## Ga4SnSb2Se (space group I-42m), Ho on Ga's site, in the growth that favours it most
r²SCAN+rVV10 with HSE06 band edges results
formation energy with Fermi level in mid gap: 2.86 eV

## Sc₄C₃ (space group I-43d), N_C, in the growth that favours it most
r²SCAN with HSE06 band edges results
remark: further charges may be stable
formation energy with Fermi level in mid gap: 0.81 eV

## clinoenstatite-type magnesium metagermanate, Al_Mg, site 4e at 0 0.09 0.25, in the growth that favours it most
r²SCAN with HSE06 band edges results
remark: further charges may be stable
formation energy with Fermi level in mid gap: -0.46 eV

## La2GeI2 (space group R-3m), O on I's site, in the growth that favours it most
r²SCAN+rVV10 with HSE06 band edges results
formation energy with Fermi level in mid gap: 1.77 eV

## Ag₃SbSe₂S₂ (space group C2), N_Se, in the growth that favours it most
r²SCAN+rVV10 with HSE06 band edges results
formation energy with Fermi level in mid gap: 3.75 eV

## Al4Sb3As (space group P-43m), Dy on Al's site, in the growth that favours it most
r²SCAN+rVV10 with HSE06 band edges results
formation energy with Fermi level in mid gap: 2.15 eV

## ZnIn2Se2S2 (space group P1), Mg on In's site, site 1a at 0.5 0.49 0.0, in the growth that favours it most
r²SCAN+rVV10 with HSE06 band edges results
remark: further charges may be stable
formation energy with Fermi level in mid gap: 0.83 eV

## MoWSeS₃ (space group P3m1), V_S, site 1b at 1/3 2/3 0.43, in the growth that favours it most
r²SCAN+rVV10 with HSE06 band edges results
formation energy with Fermi level in mid gap: 1.90 eV